Computed values

* Au2ZrP2 in P-3m1: r²SCAN lowest optical phonon at the zone centre (negative if imaginary) 22.05 cm⁻¹
* BaPbHf2O6 in Pmm2: GGA-PBEsol lowest optical phonon at the zone centre (negative if imaginary) 35.26 cm⁻¹, mean electronic relative permittivity 5.329, long-wavelength refractive index (mean over directions) 2.309
* ZrPtGa in P63/mmc: r²SCAN lowest optical phonon at the zone centre (negative if imaginary) 41.36 cm⁻¹
* InGa4Bi5 in I-4m2: SevenNet-l3i5 (machine-learned potential) lowest optical phonon at the zone centre (negative if imaginary) 23.36 cm⁻¹
* MgSc2SnO6 in R3, at 8 GPa: r²SCAN lowest optical phonon at the zone centre (negative if imaginary) 203.5 cm⁻¹, mean electronic relative permittivity 3.968, long-wavelength refractive index (mean over directions) 1.992, birefringence (extraordinary less ordinary index) -0.060
* rhombohedral Nb2Ni3Co in R-3m, at a pressure of 5 GPa: PET-MAD-S 1.6 (machine-learned potential) lowest optical phonon at the zone centre (negative if imaginary) 22.43 cm⁻¹
* LaCuAl2Ga in I4mm, -1.5% biaxial strain in the (001) plane: r²SCAN lowest optical phonon at the zone centre (negative if imaginary) 109.9 cm⁻¹
* orthorhombic Na2SiS3 in Cmc2_1: r²SCAN lowest optical phonon at the zone centre (negative if imaginary) 72.69 cm⁻¹, mean electronic relative permittivity 3.517, long-wavelength refractive index (mean over directions) 1.875
* BaAgZnAl2 in Imm2: GGA-PBEsol lowest optical phonon at the zone centre (negative if imaginary) 53.37 cm⁻¹
* trigonal ordered CdBeS0.5Se1.5 in P3m1: GGA-PBEsol lowest optical phonon at the zone centre (negative if imaginary) 27.39 cm⁻¹
* wurtzite CdTe in P6_3mc: SevenNet-l3i5 (machine-learned potential) lowest optical phonon at the zone centre (negative if imaginary) 27.27 cm⁻¹
* InBSb2 in C222: GGA-PBEsol lowest optical phonon at the zone centre (negative if imaginary) 22.88 cm⁻¹
* tetragonal MgRu2Al3 in P4/mmm: GGA-PBEsol lowest optical phonon at the zone centre (negative if imaginary) 115.1 cm⁻¹, resistivity from phonons at 300 K (in the basal plane) 7.113 μΩ cm, resistivity from phonons at 300 K (along c) 13.55 μΩ cm, electron-phonon coupling constant λ 0.156, electrons' mean free path at 300 K 22.97 nm
* tetragonal MnAu5Ag2 in I4/mmm: r2SCAN+rVV10 lowest optical phonon at the zone centre (negative if imaginary) 56.38 cm⁻¹
* rhombohedral Ge2S3 in R-3m: r2SCAN+rVV10 lowest optical phonon at the zone centre (negative if imaginary) 63.20 cm⁻¹
* tetragonal TaAu in P4/nmm, +1.2% strain applied along the [100] axis: GGA-PBEsol lowest optical phonon at the zone centre (negative if imaginary) 48.13 cm⁻¹